Calculated properties

Within DFT-PBEsol, rock-salt NbC is found to have a mean linear thermal expansion coefficient at 300 K of 5.632 10⁻⁶/K, a mean Grüneisen parameter at 300 K of 1.938, a heat capacity at constant pressure at 300 K of 37.54 J/(mol K) and an entropy at 298.15 K of 35.14 J/(mol K). In the lab, it shows a linear thermal expansion coefficient of 6.65 10⁻⁶/K (293 to 1373 K), a heat capacity of 37.35 J/(mol K) (NaCl type, ceramic, 293 K) and a standard entropy of 35.4 J/(mol K) (298 K).
Within PET-OMAD-S (machine-learned potential), zinc-blende AlP (space group #216) is found to have a mean linear thermal expansion coefficient at 300 K of 2.861 10⁻⁶/K, a mean Grüneisen parameter at 300 K of 0.423, a heat capacity at constant pressure at 300 K of 41.48 J/(mol K) and an entropy at 298.15 K of 43.00 J/(mol K). Measurements on it find a linear thermal expansion coefficient of 4.5 10⁻⁶/K (300 K), a heat capacity of 42.2 J/(mol K) (300 K) and a standard entropy of 47.3 J/(mol K) (zincblende, 298.15 K).
cubic ordered Zr₀.₇₅Ti₀.₂₅N (space group #221) was studied in PET-OMAD-S (machine-learned potential), where its mean linear thermal expansion coefficient at 300 K equals 6.872 10⁻⁶/K, its mean Grüneisen parameter at 300 K equals 1.722, its heat capacity at constant pressure at 300 K equals 39.42 J/(mol K) and its entropy at 298.15 K equals 37.42 J/(mol K).
Within PET-OMAD-S (machine-learned potential), Al5BN6 (space group P31m) is found to have a mean linear thermal expansion coefficient at 300 K of 3.132 10⁻⁶/K, a mean Grüneisen parameter at 300 K of 0.805, a heat capacity at constant pressure at 300 K of 175.3 J/(mol K) and an entropy at 298.15 K of 115.51 J/(mol K).